Compound & Symmetry & Case & Functional & Remark & κ$_{L}$ ∥ a (within one 100 nm grain) [W m⁻¹ K⁻¹] & Lattice thermal conductivity along the b axis within a single 100 nm grain [W m⁻¹ K⁻¹] & Intragrain lattice thermal conductivity along c for a grain size of 100 nm [W m⁻¹ K⁻¹] \\
\hline
Ru$_{2}$CoBa$_{3}$O$_{9}$ & Cmcm, no. 63 & T = 600 K & r2SCAN+U & - & 1.6 & 1.7 & 1.6 \\
MnKAs & P4/nmm, no. 129 & T = 300 K & r2SCAN+rVV10 & - & 5.3 & 5.3 & 1.5 \\
LaGeBO$_{5}$ & P3$_{1}$, no. 144 & T = 300 K & r2SCAN meta-GGA & - & 1.8 & 1.8 & 3.8 \\
Zr$_{2}$O$_{9}$As$_{2}$ & C2/m, no. 12 & T = 300 K & r2SCAN meta-GGA & - & 2.0 & 4.3 & 2.6 \\
RhAlF$_{6}$ & R-3, no. 148 & T = 600 K & r2SCAN meta-GGA & - & 6.1 & 6.1 & 8.6 \\
TiMgO$_{3}$ & P-1, no. 2 & T = 300 K & r2SCAN meta-GGA & - & 11 & 9.1 & 5.5 \\
Mg$_{2}$CaP$_{2}$ & P-3m1, no. 164 & T = 300 K & r2SCAN meta-GGA & - & 6.0 & 6.0 & 5.0 \\
MoEuO$_{4}$F & P2$_{1}$/c, no. 14 & T = 600 K & r2SCAN meta-GGA & - & 1.2 & 1.1 & 1.3 \\
Ni$_{2}$Te$_{3}$O$_{8}$ & C2/c, no. 15 & T = 600 K & r2SCAN+U & - & 1.8 & 1.5 & 2.0 \\
IrGaMnO$_{6}$ & C2/c, no. 15 & T = 300 K & r2SCAN+U & - & 6.2 & 6.7 & 4.8 \\
Ga$_{4}$CdSb$_{4}$Se & R3m, no. 160 & T = 600 K & r2SCAN+rVV10 & - & 3.4 & 3.4 & 1.6 \\
GaBe$_{2}$CuSe$_{4}$ & I-42m, no. 121 & T = 300 K & r2SCAN meta-GGA & - & 7.8 & 7.8 & 5.3 \\
Al$_{2}$BaSi$_{2}$O$_{8}$ & C2/c, no. 15 & T = 600 K & r2SCAN meta-GGA & - & 1.6 & 1.3 & 1.4 \\
tetragonal spinel Zn$_{2}$GeO$_{4}$ & - & T = 300 K & r2SCAN meta-GGA & - & 4.8 & 4.8 & 5.3 \\
InGaTeO6 & P-31c & at 300 K & r2SCAN meta-GGA & - & 8.0 & 8.0 & 7.4 \\
ZnSiAs$_{2}$ & R3m, no. 160 & T = 600 K & r2SCAN meta-GGA & metallic, and in good metals electrons carry most of the heat; the lattice part leaves out scattering by electrons, so may be too high & 5.2 & 5.2 & 2.9 \\
MnAsSe$_{4}$ & C2/m, no. 12 & T = 600 K & r2SCAN+rVV10 & metallic, and in good metals electrons carry most of the heat; the lattice part leaves out scattering by electrons, so may be too high & 0.56 & 5.0 & 5.0 \\
Tl2ZrS3 & P21/m & at 300 K & r2SCAN+rVV10 & - & 0.52 & 1.6 & 0.45 \\
NbBaO$_{2}$N & P4mm, no. 99 & T = 600 K & r2SCAN meta-GGA & - & 4.5 & 4.5 & 3.0 \\
Cr$_{3}$C$_{2}$ & Pnma, no. 62 & T = 600 K & r2SCAN meta-GGA & metallic, and in good metals electrons carry most of the heat; the lattice part leaves out scattering by electrons, so may be too high & 4.7 & 9.8 & 4.2 \\
CoMg$_{3}$O$_{4}$ & Cmmm, no. 65 & T = 300 K & r2SCAN+U & - & 15 & 13 & 17 \\
InNdBaO$_{4}$ & P2$_{1}$/c, no. 14 & T = 300 K & r2SCAN meta-GGA & - & 1.5 & 1.7 & 1.5 \\
ZrHfCa$_{2}$O$_{6}$ & P2$_{1}$/c, no. 14 & T = 300 K & r2SCAN meta-GGA & - & 3.2 & 2.9 & 3.5 \\
AlInS$_{3}$ & Cmc2$_{1}$, no. 36 & T = 600 K & r2SCAN+rVV10 & - & 2.8 & 0.43 & 2.1 \\